Calculated properties

r2SCAN gives a neutral Ag-on-Sb antisite defect in Au2AgInSb [P3m1, no. 156] (supercell size: 30 atoms) an electronic density of states near the Fermi level (within about 0.4 eV) of 0.330 states/eV per atom.